DFT results

Co₃CuAl₂(110) surface (P4mm, tetragonal), d_slab = 3.9 Å; PBEsol+DMFT; electronic heat capacity coefficient: 82.80 mJ/(mol K²)
TaMoAuAl5 (Pmm2), -0.5% biaxial strain in the (100) plane; PBEsol+DMFT; electronic heat capacity coefficient: 5.592 mJ/(mol K²)
CoNb₄S₈ (P6₃/mmc, hexagonal); r²SCAN; 50 K vibrational entropy: 16 J/(mol K); 100 K vibrational entropy: 70 J/(mol K); 200 K vibrational entropy: 200 J/(mol K); 298 K vibrational entropy: 306 J/(mol K); 600 K vibrational entropy: 516 J/(mol K); 1000 K vibrational entropy: 679 J/(mol K)
SrPd₁₂Si₆ (R3̄m, rhombohedral); r²SCAN; hull distance: 31 meV/atom; atomization energy per atom: 4.84 eV per atom; N(E_F): 0.42 per eV per atom; γ_bare: 18.6 mJ/(mol K²); calculated density: 8.31 g/cm^3
Nd₃WO₆(BO₃) (P6₃, hexagonal); r²SCAN; 50 K vibrational entropy: 21 J/(mol K); 100 K vibrational entropy: 74 J/(mol K); 200 K vibrational entropy: 185 J/(mol K); 298 K vibrational entropy: 276 J/(mol K); 600 K vibrational entropy: 479 J/(mol K); 1000 K vibrational entropy: 645 J/(mol K)
CrMn₂Ni (P4/mmm, tetragonal); PBEsol+DMFT; electronic heat capacity coefficient: 42.84 mJ/(mol K²)
Zr₂TiAl₃ (P6₃/mmc, hexagonal); r²SCAN; hull distance: 33 meV/atom; atomization energy per atom: 4.95 eV per atom; N(E_F): 0.80 per eV per atom; γ_bare: 11.40 mJ/(mol K²); calculated density: 4.67 g/cm^3
Ca₃RhGa₃Ge₂ (P6̄2m, hexagonal); r²SCAN; hull distance: 56 meV/atom; atomization energy per atom: 3.77 eV per atom; N(E_F): 0.63 per eV per atom; γ_bare: 13.32 mJ/(mol K²); calculated density: 5.32 g/cm^3